DFT (r2SCAN) gives monoclinic CoPd7Ga4 [#11] a largest local moment of 1.74 Bohr magnetons, a μ_0M of 0.00 T, a magnitude of the spin polarisation P at the Fermi energy of 0.00 % and a lowest energy among non-FM spin configurations, referenced to FM of -53 meV per magnetic atom. DFT (r2SCAN) gives Nb5VMn4 [P4/mmm] a mean Nb Bader volume of 15.0 Å^3, a mean V Bader volume of 12.9 Å^3 and a mean Mn Bader volume of 14.4 Å^3. r2SCAN+rVV10 gives the cubic Ni(100)/cubic CaS(100) interface a shortest film–substrate distance of 2.27 Å and an interface dipole (ID) of 2.67 eV. r2SCAN+rVV10 gives orthorhombic Rb2NiFeS4 [#70] an energy above the hull (EAH) of 54 meV per atom, a cohesive energy E_c of 3.88 eV per atom and a ρ_calc of 3.37 g/cm³. DFT (r2SCAN) predicts that La2IrZnC [P4/mmm] has a principal EFG component V_zz at the La site of -26.9 ×10²¹ V/m², an electric field gradient asymmetry η at the lanthanum nucleus of 0.44, a La NQCC (absolute value) of 134 MHz, a highest pure quadrupole resonance frequency of lanthanum of 28.2 MHz, a principal EFG component V_zz at the Zn site of -3.10 ×10²¹ V/m² and an electric field gradient asymmetry η at the zinc nucleus of 0.00. r2SCAN+rVV10 predicts that SeS2 [P1] has a C44 of 8.9 GPa, a C55 of 8.7 GPa, a C66 of 6.5 GPa, a C14 of 0.3 GPa, a C15 of -0.2 GPa and a C16 of -0.1 GPa. DFT (r2SCAN) gives trigonal Rb2CoAgH6 [#164] an effective mass of holes in the c direction of 5.0 m0. hybrid DFT (HSE06) gives Ba3PaTi2O9 [P-3m1] a calculated smallest direct gap of 0.70 eV. r2SCAN+rVV10 gives LaAgSnTe3 [Cmcm] a principal EFG component V_zz at the Ag site of 2.03 ×10²¹ V/m², an electric field gradient asymmetry η at the silver nucleus of 0.17, a principal EFG component V_zz at the La site of -2.86 ×10²¹ V/m², an electric field gradient asymmetry η at the lanthanum nucleus of 0.71, a La NQCC (absolute value) of 14.2 MHz and a highest pure quadrupole resonance frequency of lanthanum of 2.89 MHz. DFT (r2SCAN) gives monoclinic Y4CSe2S [#10] an atomic volume of 21.4 Å3/atom. r2SCAN+rVV10 gives the hexagonal Hf2S(0001)/orthorhombic YGe3(001) interface a work of separation W_sep of 3.12 J m⁻², a shortest film–substrate distance of 2.58 Å and a ΔΦ (Hf2S relative to YGe3) of 0.38 eV. r2SCAN+U shifted to the HSE06 gap gives NiFeO(PO4) [Pnma] a direct-transition absorption onset at α = 1 × 10⁴ cm⁻¹ of 3.69 eV, a calculated blueshift of the absorption onset from the bandgap of 0.15 eV, a direct-transition absorption onset at α = 10 × 10⁴ cm⁻¹ of 3.76 eV, a direct absorption coefficient at 589 nm of 0.00 per μm and a photovoltaic efficiency limit of a 0.5 μm film from direct optical transitions of 0.7 %. DFT (r2SCAN) predicts that cubic PdHfF6 [#225] has a mean Pd Bader volume of 15.0 Å^3, a mean Hf Bader volume of 9.8 Å^3 and a mean F Bader volume of 16.4 Å^3. DFT (r2SCAN) predicts that Sc2ZnGa2 [P4/mbm] has a plasma energy of 3.87 eV, a Fermi velocity v_F (rms) of 5.19 ×10⁵ m/s, a product of resistivity and mean free path of 18.1 ×10⁻¹⁶ Ω m², a smallest intraband plasma frequency of 3.46 eV, a maximum plasma frequency of 4.05 eV and a resistivity–mean free path product along the best axis of 17.8 ×10⁻¹⁶ Ω m². MACE-MPA-0 (machine-learned potential) gives tetragonal ordered BaCa4Zn0.5Cd0.5 [#139] an incompressibility of 17 GPa. HSE06 + SOC gives mobile electrons in monoclinic C4H6ClCuN10 [#13] (remark: The electrons are so heavy that they may hop rather than move in bands, which the calculation assumes) a thermopower S with 1e+18 carriers/cm³ at 900 K of -583 μV K⁻¹, a thermopower S with 1e+19 carriers/cm³ at 900 K of -551 μV K⁻¹, a thermopower S with 1e+20 carriers/cm³ at 900 K of -354 μV K⁻¹ and a thermopower S with 1e+21 carriers/cm³ at 900 K of -150 μV K⁻¹.